Computed values

We ran optB88-vdW on Mg4CdHgS6 (space group P2/m, monoclinic) and found that its volume of the unit cell (12 atoms) is 230.8 Å³.
When wurtzite indium monoarsenide (space group P63mc, hexagonal) is calculated with PBE, the volume of the unit cell is 118.6 Å³, the number of atoms in the cell is 4 and the volume per atom is 29.64 Å³.